Simulation summary

Compound	Symmetry	Case	Theory	Result
ZnScMo$_{3}$O$_{8}$	Cc	for T = 300 K	r2SCAN+U	heat capacity at constant volume (C$_{v}$) 2.61 MJ/(m³ K)
rock-salt YbS	Fm-3m	-	HSE06	calculated smallest valence-to-conduction band separation at the same k-point 1.25 eV
Ti5ZnGa3	P63/mcm	-	r²SCAN	Weiss constant θ 106 K
C16H8F6	C2/c	-	r2SCAN+rVV10	electron effective mass along b 2.6 mₑ; electron effective mass along a direction 10° from [100] 4.0 mₑ; electron effective mass at 10° from c* 6.0 mₑ